Computed values

formula & symmetry & functional & conventional cell volume [Å³] & number of atoms in the cell & volume per atom [Å³] \\
\hline
NbSiAs & P4/nmm & DFT-PBEsol & 95.13 & 6 & 15.85 \\